DFT-r2SCAN predicts that Ti3RbN4 (P21/c, no. 14) has a unit cell volume of 516.5 Å³ and a number of formula units Z of 4.